Simulation summary

We ran PBEsol on ScYGaN3 in P3m1 and found that its heat capacity at constant pressure at 300 K is 122.58 J/(mol K), its entropy at 298.15 K is 119.76 J/(mol K) and its long-wavelength refractive index (mean over directions) is 3.133.